DFT results

- In8Ni3La3 [#12]: DFT-r2SCAN permittivity at 633 nm (ε1) -1.7, permittivity at 633 nm (ε2) 23
- GaNi2Sc3 [#123]: DFT-r2SCAN permittivity at 633 nm (ε1) 2.1, permittivity at 633 nm (ε2) 13
- Al2AuMn [#123]: DFT-r2SCAN permittivity at 633 nm (ε1) -3.6, permittivity at 633 nm (ε2) 18
- Sn5GaIn [#123]: DFT-r2SCAN permittivity at 633 nm (ε1) -41, permittivity at 633 nm (ε2) 27
- Ba2Pd6AuBi [R-3]: DFT-r2SCAN permittivity at 633 nm (ε1) -0.64, permittivity at 633 nm (ε2) 15
- Sn2InPdBa [#107]: DFT-r2SCAN permittivity at 633 nm (ε1) -3.2, permittivity at 633 nm (ε2) 12
- BiY3Sb2 [#164]: r2SCAN+rVV10 permittivity at 633 nm (ε1) 10, permittivity at 633 nm (ε2) 13
- Zn3RuZr2 [#166]: DFT-r2SCAN permittivity at 633 nm (ε1) -1.3, permittivity at 633 nm (ε2) 22
- Bi2InBa2 [#127]: r2SCAN+rVV10 permittivity at 633 nm (ε1) 4.9, permittivity at 633 nm (ε2) 14
- Pt4Ba2Ge3As [#115]: DFT-r2SCAN permittivity at 633 nm (ε1) -6.7, permittivity at 633 nm (ε2) 15
- CoSc2Si3 [#8]: DFT-r2SCAN permittivity at 633 nm (ε1) -0.56, permittivity at 633 nm (ε2) 23
- Ca3Zn2Sb4 [C2/m]: r2SCAN+rVV10 permittivity at 633 nm (ε1) 6.1, permittivity at 633 nm (ε2) 11
- Ir3ScB4 [#176]: DFT-r2SCAN permittivity at 633 nm (ε1) 21, permittivity at 633 nm (ε2) 22
- AuY2Sb4 [#115]: r2SCAN+rVV10 permittivity at 633 nm (ε1) 1.2, permittivity at 633 nm (ε2) 12
- YZrIr4 [F-43m]: DFT-r2SCAN permittivity at 633 nm (ε1) -0.06, permittivity at 633 nm (ε2) 47
- WTa3 [#71]: DFT-r2SCAN permittivity at 633 nm (ε1) -0.21, permittivity at 633 nm (ε2) 15
- Pd4YLa2Ge3 [#115]: DFT-r2SCAN permittivity at 633 nm (ε1) -0.18, permittivity at 633 nm (ε2) 13
- Pd8InP2 [C2/m]: DFT-r2SCAN permittivity at 633 nm (ε1) -4.1, permittivity at 633 nm (ε2) 17
- Ga2CuNb [#123]: DFT-r2SCAN permittivity at 633 nm (ε1) 9.3, permittivity at 633 nm (ε2) 15
- Mg2Pd9Sb [P4/mmm]: DFT-r2SCAN permittivity at 633 nm (ε1) -6.9, permittivity at 633 nm (ε2) 24
- IrLa5Se4 [#139]: r2SCAN+rVV10 permittivity at 633 nm (ε1) 3.1, permittivity at 633 nm (ε2) 4.4
- PdFe4V [#216]: DFT-r2SCAN permittivity at 633 nm (ε1) -0.24, permittivity at 633 nm (ε2) 25
- ZnRh6Y5 [#71]: DFT-r2SCAN permittivity at 633 nm (ε1) -4.3, permittivity at 633 nm (ε2) 12
- LaNi2PN [Cmcm]: DFT-r2SCAN permittivity at 633 nm (ε1) 0.72, permittivity at 633 nm (ε2) 12